tetragonal Ca5Pb4Al [P4/mmm] by r2SCAN meta-GGA => unit-cell volume 289.1 Å³, number of formula units Z 1
SrIr12B6 [R-3m] by r2SCAN meta-GGA => cell volume (hexagonal axes, 57 atoms) 742.1 Å³